DFT results

r²SCAN gives Hf2InP in R3m a resistivity × MFP, worst axis of 23.3 ×10⁻¹⁶ Ω m².
r²SCAN gives CaCu<sub>2</sub>Mg<sub>2</sub>Si<sub>2</sub> in R-3m, no. 166 an elastic constant C<sub>11</sub> of 180 GPa, an elastic constant C<sub>12</sub> of 38.2 GPa, an elastic constant C<sub>13</sub> of 29.6 GPa, an elastic constant C<sub>33</sub> of 106 GPa, an elastic constant C<sub>44</sub> of 41.9 GPa and an elastic constant C<sub>14</sub> of 7.5 GPa.
HSE gives costibite (cobalt antimony sulfide) (remark: doubtful) a calculated minimum direct band gap of 1.130 eV. When CoSbS (pararammelsbergite type, Pbca) is measured, the band gap is 0.5 eV (thermal gap, from data above 600 K, resistivity vs temperature).
r2SCAN+rVV10 with HSE06 band edges predicts that P2/c ZnWO4(010) on Pna21 BeSiN2(010) has a valence-band offset (film minus the substrate) of -0.70 eV and a conduction-band offset (film minus the substrate) of -2.85 eV.
r²SCAN predicts that Y7Ni2Se2 in Imm2 has a resistivity × MFP, worst axis of 99.5 ×10⁻¹⁶ Ω m² and a spin polarization of the current of 26 %.
r²SCAN gives AuC<sub>2</sub>Hf<sub>4</sub>N in R-3m, no. 166 an abs. cross section per particle volume (small sphere in water, 400–700 nm) of 21 μm²/μm³ and an abs. cross section per particle volume (small sphere in water, 700–1350 nm) of 6.2 μm²/μm³.
r²SCAN predicts that AgCa<sub>3</sub>In<sub>2</sub> in Cmmm, no. 65 has a CIELAB lightness of 78, a redness (a*) of 5, a yellowness (b*) of 1 and a CIELAB chroma C* of 5.
HSE predicts that C<sub>6</sub>Ta<sub>5</sub>W in C222, no. 21 has an E<sub>form</sub> of 0.0 eV/atom.
r2SCAN with spin–orbit coupling predicts that holes in Rb3AlO3 in C2/m (remark: The holes are so heavy that they may hop rather than move in bands, which the calculation assumes) has a maximum power factor per unit relaxation time (PF/τ) at 300 K of 7.2 ×10¹⁰ W/(m K² s), a maximum power factor per unit relaxation time (PF/τ) at 600 K of 7.5 ×10¹⁰ W/(m K² s) and a maximum power factor per unit relaxation time (PF/τ) at 900 K of 7.0 ×10¹⁰ W/(m K² s).
r2SCAN with HSE06 band edges gives Sb on Sn's site in TiSn7O16 in Immm (site 4j at 0.5 0 0.38) (remark: further charges may be stable) an ε(0/+1) − E<sub>v</sub> of 2.90 eV.
PET-OMat-S (machine-learned potential) gives CsSe<sub>2</sub>Ti in C2/c, no. 15 a V/N of 38 Å3/atom.
r2SCAN, against HSE06's band edges gives Na at an interstitial site (Na<sub>i</sub>) in wurtzite-stannite Cu<sub>2</sub>MgS<sub>4</sub>Si a donor transition level below the conduction band minimum of 0.70 eV, an acceptor transition level relative to the valence band maximum of 2.36 eV and a deepest defect level measured from the nearest band edge of 0.70 eV.